Calculated properties

1. AlMoO₂(OH)₂ in Fdd2, #43: DFT-r2SCAN net magnetization 0.00 μB per atom